Na3Sb(BO3)(PO4) in P2_1/m, No. 11 by DFT-r2SCAN -> calculated direct band gap with SOC 4.40 eV
Tl2TiBr2Cl4 in C2/m, No. 12 by r²SCAN+rVV10 -> calculated direct band gap with SOC 1.98 eV
SbPF6 in Pm, No. 6 by r²SCAN+rVV10 -> calculated direct band gap with SOC 5.15 eV
AcOF in R-3m, No. 166 by DFT-r2SCAN -> calculated direct band gap with SOC 4.76 eV
AgSb(PO4)2 in P-3, No. 147 by DFT-r2SCAN -> calculated direct band gap with SOC 2.67 eV
IrSbSe in Pca2_1, No. 29 by DFT-r2SCAN -> calculated direct band gap with SOC 1.50 eV
strontium bismuth oxide SrBiO3 in R-3, No. 148 by DFT-r2SCAN -> calculated direct band gap with SOC 1.45 eV
bismuth tin sulfide Bi2SnS4 in C2/m, No. 12 by r²SCAN+rVV10 -> calculated direct band gap with SOC 0.39 eV
Rb3Ac(AsO4)2 in P-3m1 by DFT-r2SCAN -> calculated direct band gap with SOC 4.40 eV
K2ReO3 in P63/mcm by DFT-r2SCAN -> calculated direct band gap with SOC 2.38 eV
BiAuO3 in Cmcm by DFT-r2SCAN -> calculated direct band gap with SOC 0.61 eV
barium protactinium iridium sulfide Ba2PaIrS6 in Fm-3m, No. 225 by DFT-r2SCAN -> calculated direct band gap with SOC 1.22 eV
Sn2As2Se5 in P-3m1, No. 164 by r²SCAN+rVV10 -> calculated direct band gap with SOC 0.34 eV
Na2AgSbCl8 in P2/m, No. 10 by r²SCAN+rVV10 -> calculated direct band gap with SOC 0.42 eV
Na2BaGeTe4 in I-42m, No. 121 by r²SCAN+rVV10 -> calculated direct band gap with SOC 0.37 eV
Bi3SeBr7 in P3m1 by r²SCAN+rVV10 -> calculated direct band gap with SOC 1.88 eV
CsPaUO6 in Imma by DFT-r2SCAN -> calculated direct band gap with SOC 1.95 eV
hafnium nickel indium antimonide Hf2Ni2InSb in I-42d, No. 122 by DFT-r2SCAN -> calculated direct band gap with SOC 0.42 eV